DFT results

orthorhombic MgNaRb₂Br₅ (Cmc2₁, no. 36) by r2SCAN+rVV10 => 4p-projected electron count per Rb site in the occupied bands 6.0, barycentre of the filled part of the Rb 4p band referenced to the valence band edge Ev -9.06 eV, 4p-projected electron count per Br site in the occupied bands 5.7, barycentre of the filled part of the Br 4p band referenced to the valence band edge Ev -1.11 eV
C8H4ClN2OTl (P21/c) by r2SCAN+rVV10 => 3p-projected electron count per Cl site in the occupied bands 5.0, barycentre of the filled part of the Cl 3p band referenced to the valence band edge Ev -3.37 eV
tetragonal In₃I₂Cl (I4/mmm, no. 139) by r2SCAN+rVV10 => 5s-projected electron count per In site in the occupied bands 1.9, barycentre of the filled part of the In 5s band referenced to the valence band edge Ev -3.60 eV, 5p-projected electron count per In site in the occupied bands 0.9, 5p-projected electron count per I site in the occupied bands 5.2, barycentre of the filled part of the I 5p band referenced to the valence band edge Ev -3.11 eV, 3p-projected electron count per Cl site in the occupied bands 5.4
orthorhombic SnAg₃Y₂ (Fmmm, no. 69) by r2SCAN meta-GGA => 4d-projected electron count per Y site in the occupied bands 2.1, centre of gravity of the occupied Y 4d states with respect to the Fermi energy -2.07 eV, 4d-projected electron count per Ag site in the occupied bands 9.8, centre of gravity of the occupied Ag 4d states with respect to the Fermi energy -5.00 eV, 5s-projected electron count per Sn site in the occupied bands 1.4, centre of gravity of the occupied Sn 5s states with respect to the Fermi energy -7.67 eV
C12H16ClCuN4O5 (P-1) by r2SCAN+rVV10 => 2p-projected electron count per N site in the occupied bands 3.3, barycentre of the filled part of the N 2p band referenced to the valence band edge Ev -5.10 eV, 1s-projected electron count per H site in the occupied bands 0.7, barycentre of the filled part of the H 1s band referenced to the valence band edge Ev -5.18 eV, 3d-projected electron count per Cu site in the occupied bands 9.6, barycentre of the filled part of the Cu 3d band referenced to the valence band edge Ev -0.95 eV
monoclinic KSbO₂ (C2/c, no. 15) by r2SCAN meta-GGA => 2p-projected electron count per O site in the occupied bands 5.1, barycentre of the filled part of the O 2p band referenced to the valence band edge Ev -2.81 eV
orthorhombic K₂BiMoO₈P (Ibca, no. 73) by r2SCAN meta-GGA => 3p-projected electron count per K site in the occupied bands 6.0, barycentre of the filled part of the K 3p band referenced to the valence band edge Ev -11.42 eV, 6s-projected electron count per Bi site in the occupied bands 1.9, barycentre of the filled part of the Bi 6s band referenced to the valence band edge Ev -7.38 eV, 6p-projected electron count per Bi site in the occupied bands 1.2, barycentre of the filled part of the Bi 6p band referenced to the valence band edge Ev -4.13 eV
cubic PuFr₂Br₆ (Fm3̄m, no. 225) by r2SCAN+U => 6d-projected electron count per Pu site in the occupied bands 2.4, 5f-projected electron count per Pu site in the occupied bands 4.9, barycentre of the filled part of the Pu 5f band referenced to the valence band edge Ev -1.64 eV, 4p-projected electron count per Br site in the occupied bands 5.4, barycentre of the filled part of the Br 4p band referenced to the valence band edge Ev -1.16 eV